Calculated properties

## MnPd2 (space group Pnma, no. 62)
r2SCAN + SOC results
magnetic anisotropy constant: 0.37 MJ/m³
magnetic anisotropy energy: 0.10 meV per magnetic atom

## beta-NaFeO2-type ZnGeN2, V_{Zn} migration, ion charge: 2, path: the easiest that leads in all three directions
r2SCAN on a learned potential's paths results
migration barrier in all three directions: 1.35 eV

## bromargyrite (AgBr)
r2SCAN meta-GGA results
highest polar longitudinal frequency: 127 cm-1
experimental value: zone-centre LO phonon 132 cm⁻¹

## MnNi4In (space group F-43m, no. 216)
r2SCAN meta-GGA results
unscreened plasma energy of free electrons: 5.38 eV
lowest plasmon: 12.29 eV
plasmonic quality −ε1/ε2 at 633 nm: 0.40
sunlight absorbed by an opaque piece: 34 %
daylight through a 10 nm film: 26 %
mean interband ε2 from 800 to 2500 nm: 38

## CaMnSi2O6 (space group R-3, no. 148)
DFT (PBEsol) results
elastic constant C44: 30.97 GPa
highest zone-centre vibration of the computed cell: 1043 cm⁻¹
largest spin moment on one atom: 4.323 μB
Poisson's ratio (Hill average): 0.335
longitudinal speed of sound in a polycrystal: 6.354 km/s
transverse speed of sound in a polycrystal: 3.162 km/s

## RaPbZrTiO6 (space group P4mm, no. 99)
HSE06 hybrid DFT results
computed least direct gap: 3.73 eV
computed band gap with spin-orbit coupling: 3.03 eV
computed least direct gap with spin-orbit coupling: 3.62 eV

## K2MgBeAs2 (space group Ibam, no. 72)
r2SCAN meta-GGA results
electron effective mass: 0.22 electron masses

## W2Re3O2N8H5 (space group Cm, no. 8)
r2SCAN+rVV10 results
energy above competing phases: 7 meV/atom